Simulation summary

At the r²SCAN and r²SCAN+rVV10 level, TlCl2 [I41/a] shows an εs of 11.9.

According to r²SCAN, MgCaSrP2 [Cmc21] has an a-axis lattice constant of 4.270 angstrom, a unit-cell edge length b of 16.60 angstrom, a c-axis lattice parameter of 7.031 angstrom, a density of 2.851 g cm⁻³, a mean nearest-neighbor separation of 2.737 angstrom and an average nearest-neighbor distance around P (CN = 6) of 2.875 angstrom.

According to GGA-PBEsol, GaNiMg [I4mm] has a lowest ω_opt(Γ) (< 0 if imaginary) of 174.0 cm^-1.

At the r²SCAN level, Au4Ag4Sr3 [Immm] shows an average volume per atom of 24.5 A^3/atom.

According to r²SCAN, TlPdTc2O8 [P-1] has a mean local plus induced spin moment per Pd atom of 0.63 μ_B.

At the r²SCAN+rVV10 shifted to the HSE06 gap level, ThTl2Te3 [C2/m] shows a long-wavelength index of refraction of 3.06, an electronic dielectric constant of 9.35, an optical constant n at 589 nm of 3.62, a long-wavelength Δn of 0.028, a birefringence at 589 nm of 0.113 and a direct-transition absorption onset at α = 1 × 10⁴ cm⁻¹ of 2.31 eV.

According to r²SCAN, AlGa2PSb2 [Imm2] has a hole eff. mass (directional harmonic avg.) of 0.140 m0.

At the HSE level, PbCdSnTe3 [P3m1] (+1.2% biaxial strain in the (0001) plane) shows a calculated Eg of 0.35 eV.

According to r²SCAN, Mo6DyS8 [R-3] (remark: metallic, and in good metals electrons carry most of the heat) has a B/G ratio of 2.02, a compressional wave velocity of 5.14 km s⁻¹, a transverse sound velocity of 2.81 km s⁻¹, an average speed of sound of 3.13 km s⁻¹, a Debye temperature of 355 K and a minimum lattice thermal conductivity of 0.87 W/(m·K).

At the r²SCAN+U level, Ni2CuK3F9 [C2/m] shows a magnitude of e²qQ/h at the Ni site of 4.92 MHz and a Ni NQR frequency ν_NQR (highest line) of 2.46 MHz.

According to PET-OMAD-S (machine-learned potential), the LiKS(100) surface [P4/nmm] (d_slab = 4.3 Å) has a surface energy per unit area of 0.38 J m-2.

At the r²SCAN level, PtIr4 [I4/m] shows an average volume per atom of 14.4 A^3/atom.

At the r²SCAN level, Cs5IrO6 [C2/m] shows a Js of 0.088 T and a DOS spin polarization at EF of 100 %.

According to r²SCAN+rVV10, ZnGa2GeAs4 [I-42m] has an average volume per atom of 22.4 A^3/atom.

According to HSE, the ZrPdF6(0001) surface [R-3] (outermost layer half a plane of Pd, subsurface 3 F, from the bulk band edges) has an E_vac − E_VBM of 9.38 eV.

At the r²SCAN+rVV10 level, FrBr2 [I4/mmm] shows a mean onsite force constant of the francium atoms of 27 N/m and a mean onsite force constant of the bromine atoms of 44 N/m.

At the r²SCAN level, scandium oxysulfide [P-3m1] shows an average vibrational frequency of the scandium atoms of 263 cm^-1, an average vibrational frequency of the oxygen atoms of 436 cm^-1 and an average vibrational frequency of the sulfur atoms of 250 cm^-1.

According to r²SCAN, CsLiN2H4 [P6222] has a nearest-neighbour bond length d(N–H) of 1.02 angstrom, a nearest-neighbour bond length d(Li–N) of 2.10 angstrom and a nearest-neighbour bond length d(Cs–N) of 3.39 angstrom.

At the r²SCAN level, SrBiGaO4 [Cmcm] shows a second-order elastic constant C11 of 109 GPa, a second-order elastic constant C12 of 25.8 GPa, a second-order elastic constant C13 of 56.5 GPa, a second-order elastic constant C22 of 159 GPa, a second-order elastic constant C23 of 85.9 GPa and a second-order elastic constant C33 of 222 GPa.

At the r²SCAN+rVV10 level, the CuAlSe2(110)/ZrGeTe4(010) interface shows an ideal work of separation (W_sep) of 0.31 J m-2, a shortest interfacial contact distance of 2.77 angstrom and an interfacial dipole of 0.65 eV.

According to r²SCAN, TiPd8Zn2 [C2/m] has a reflectance (λ = 450 nm) of 63 %, a reflectance (λ = 550 nm) of 67 %, a reflectance (λ = 633 nm) of 67 % and a reflectance (λ = 650 nm) of 67 %.

According to r²SCAN shifted to the HSE06 gap, Cs2NaTbF6 [Fm-3m] (remark: 4f levels left out) has a long-wavelength index of refraction of 1.50, an electronic dielectric constant of 2.25, an optical constant n at 589 nm of 1.51, an Abbe number (νd) of 88, a direct-transition absorption onset at α = 1 × 10⁴ cm⁻¹ of 9.24 eV and a calculated offset of the absorption onset above the band gap of 0.01 eV.

At the r²SCAN level, Y4GeAs2S [P2/m] shows a nearest-neighbour bond length d(Y–Ge) of 2.86 angstrom, a nearest-neighbour bond length d(Y–As) of 2.88 angstrom and a nearest-neighbour bond length d(Y–S) of 2.88 angstrom.

At the r²SCAN with HSE06 band edges level, the point defect N_Si in orthorhombic magnesium silicon nitride [Pna21] (in the growth regime where the defect forms most readily) shows a defect formation energy E^f for a mid-gap Fermi level of 8.12 eV.

According to PBEsol+DMFT at 600 K with a fixed double counting, Ga3Co4Cr4 [I4/mmm] (double counting: fixed, kelvin: 600) has a magnetic-ion share of the DMFT DOS at the gap edge where that share is smaller (0 if gapless or if a wide band sets the gap) of 0.00 %.

At the r²SCAN level, Ga4CuPd3Y2 [P-4m2] shows a 4d-projected local density of states at the Fermi level per eV per yttrium atom of 0.95, a 4d-projected local density of states at the Fermi level per eV per palladium atom of 0.27, a 3d-projected local density of states at the Fermi level per eV per copper atom of 0.14, a 4s-projected local density of states at the Fermi level per eV per gallium atom of 0.055 and a 4p-projected local density of states at the Fermi level per eV per gallium atom of 0.60.

According to r²SCAN+rVV10, YTlCs2Br6 [P21/c] has a calculated Eg of 4.00 eV.

According to r²SCAN, Ir3W2V [Pmmm] has a ρλ product along the least favorable axis of 9.22 ×10⁻¹⁶ Ω m².

According to r²SCAN, thorium titanate [C2/m] has a shear modulus G of 69.2 GPa, a modulus of elasticity of 182 GPa, a Poisson's ratio of 0.31, a density of 6.06 g cm⁻³, a bulk modulus of elasticity of 161 GPa and an A^U of 1.0. Experimentally, ThTi2O6 (C2/m) has a density of 6.08 g/cm³ (synthetic, solid-state reaction at 1610 C, X-ray diffraction).

According to r²SCAN, FeCr2Te4 [C2/m] has a DOS(EF) of 0.30 per eV per atom.

At the r²SCAN level, ZrZnAl [P63/mmc] shows a DOS(EF) of 0.33 per eV per atom.

At the HSE level, InBi3S6 [P21/m] shows a calculated Eg of 1.78 eV.